GGA-PBEsol predicts that Hf2SnSiO8 (space group P-1) has a unit cell volume of 134.1 Å³ and a number of atoms in the cell of 12.
HSE03 gives B5P2AsSb2 (space group P1) a unit cell volume of 142.4 Å³, a number of formula units Z of 1 and a volume per atom of 14.24 Å³.
r²SCAN predicts that Pb2WO5 (space group C2/m) has a unit cell volume (32 atoms) of 564.8 Å³ and a volume per atom of 17.65 Å³.
r²SCAN predicts that VWMo2Si8 (space group P4/mmm) has a unit cell volume (Z = 1) of 158.2 Å³ and a volume per atom of 13.18 Å³.
SevenNet-0 (machine-learned potential) predicts that CrCu2ZnN (space group P4/mmm) has a unit cell volume of 58.83 Å³ and a number of formula units Z of 1.
r²SCAN predicts that AlAsO4 (space group Cmcm) has a unit cell volume of 251.3 Å³ and a number of atoms in the cell of 24.
r2SCAN+rVV10 gives Ba6Pt2CuBr3 (space group C2/m) a unit cell volume of 859.0 Å³ and a number of formula units Z of 2.
HSE predicts that Li4ScTeBr5 (space group C2/m) has a unit cell volume of 545.6 Å³, a number of formula units Z of 2 and a volume per atom of 24.80 Å³.